First-principles data

V2BC (space group Cmcm, No. 63) by r2SCAN → distance to the convex hull 46 meV atom⁻¹, cohesive energy of the solid 6.51 eV/atom, density of states at the Fermi level 0.49 per eV per atom, γ_band 4.64 mJ/(mol K²), crystallographic density D_x 5.69 g/cm³
La3IrS2 (space group Immm, No. 71) by r2SCAN+rVV10 → distance to the convex hull 31 meV atom⁻¹, cohesive energy of the solid 6.27 eV/atom, density of states at the Fermi level 0.69 per eV per atom, γ_band 9.78 mJ/(mol K²), crystallographic density D_x 7.13 g/cm³, heat of formation with spin-orbit effects included -1.854 eV/atom
Ti8NiPd3 (space group P4/mmm, No. 123) by r2SCAN → distance to the convex hull 3 meV atom⁻¹, cohesive energy of the solid 4.94 eV/atom, density of states at the Fermi level 0.61 per eV per atom, γ_band 17.2 mJ/(mol K²), crystallographic density D_x 6.76 g/cm³
Zr3AlN (space group Cmcm, No. 63) by r2SCAN → distance to the convex hull 0.0 meV atom⁻¹, cohesive energy of the solid 6.19 eV/atom, density of states at the Fermi level 0.51 per eV per atom, γ_band 6.00 mJ/(mol K²), crystallographic density D_x 5.97 g/cm³
Mg3In2Sn2 (space group C2/m, No. 12) by r2SCAN → distance to the convex hull 87 meV atom⁻¹, cohesive energy of the solid 2.43 eV/atom, density of states at the Fermi level 0.31 per eV per atom, γ_band 5.18 mJ/(mol K²), crystallographic density D_x 5.01 g/cm³, heat of formation with spin-orbit effects included -0.083 eV/atom
Ba2CaAuO6 (space group Fm-3m, No. 225) by r2SCAN → distance to the convex hull 75 meV atom⁻¹, cohesive energy of the solid 4.60 eV/atom, density of states at the Fermi level 0.84 per eV per atom, γ_band 19.9 mJ/(mol K²), crystallographic density D_x 6.78 g/cm³, heat of formation with spin-orbit effects included -1.961 eV/atom
NbIr2Te6 (space group C2/m, No. 12) by r2SCAN+rVV10 → distance to the convex hull 88 meV atom⁻¹, cohesive energy of the solid 4.45 eV/atom, density of states at the Fermi level 0.46 per eV per atom, γ_band 9.81 mJ/(mol K²), crystallographic density D_x 9.05 g/cm³, heat of formation with spin-orbit effects included -0.326 eV/atom
Sc2TiAlC (space group P4/mmm, No. 123) by r2SCAN → distance to the convex hull 37 meV atom⁻¹, cohesive energy of the solid 5.44 eV/atom, density of states at the Fermi level 0.45 per eV per atom, γ_band 5.35 mJ/(mol K²), crystallographic density D_x 3.48 g/cm³
SrCu2GaF8 (space group P-1, No. 2) by r2SCAN+U → distance to the convex hull 111 meV atom⁻¹, density of states at the Fermi level 0.47 per eV per atom, γ_band 13.3 mJ/(mol K²), crystallographic density D_x 4.53 g/cm³
In5Sn6 (space group C2/m, No. 12) by r2SCAN → distance to the convex hull 91 meV atom⁻¹, cohesive energy of the solid 2.78 eV/atom, density of states at the Fermi level 0.42 per eV per atom, γ_band 10.9 mJ/(mol K²), crystallographic density D_x 6.96 g/cm³, heat of formation with spin-orbit effects included 0.091 eV/atom
Ce4AmN5 (space group I4/mmm, No. 139) by r2SCAN → distance to the convex hull 2 meV atom⁻¹, cohesive energy of the solid 5.83 eV/atom, density of states at the Fermi level 0.82 per eV per atom, γ_band 19.4 mJ/(mol K²), crystallographic density D_x 8.93 g/cm³, heat of formation with spin-orbit effects included -1.641 eV/atom
Ho5Ni2Sb (space group I4/mcm, No. 140) by r2SCAN (remark: 4f levels left out) → distance to the convex hull 9 meV atom⁻¹, density of states at the Fermi level 0.76 per eV per atom, γ_band 14.32 mJ/(mol K²), crystallographic density D_x 9.36 g/cm³, heat of formation with spin-orbit effects included -0.598 eV/atom